{"formula": "Cd4ZnSeS4", "sg": "No. 8", "xc": "PET-OMAD-S (machine-learned potential)", "cell volume [Å³]": 482.4, "number of formula units Z": 2}
{"formula": "Ti2SnS5Se", "sg": "No. 156", "xc": "r²SCAN+D3(BJ)", "cell volume (Z = 1) [Å³]": 188.6, "volume per atom [Å³]": 20.96}
{"formula": "Li2LaAlO4", "sg": "No. 121", "xc": "PBEsol", "unit cell volume (16 atoms) [Å³]": 177.3, "volume per atom [Å³]": 11.08}
{"formula": "CaSn2P2", "sg": "No. 166", "xc": "r²SCAN+rVV10", "cell volume V (hexagonal axes, 15 atoms) [Å³]": 363.3}
{"formula": "ordered Sn0.25Si0.75", "sg": "No. 187", "xc": "r2SCAN", "unit cell volume (8 atoms) [Å³]": 187.5}
{"formula": "Au2CdSiTe4", "sg": "No. 121", "xc": "PET-OMAD-S (machine-learned potential)", "volume of the unit cell [Å³]": 485.9, "number of formula units Z": 2}
{"formula": "Fe2PO5", "sg": "No. 74", "xc": "r2SCAN", "unit cell volume [Å³]": 355.8, "number of formula units Z": 4}
{"formula": "K3Ca2TaO6", "sg": "No. 12", "xc": "r2SCAN", "cell volume V [Å³]": 358.3, "number of atoms in the cell": 24}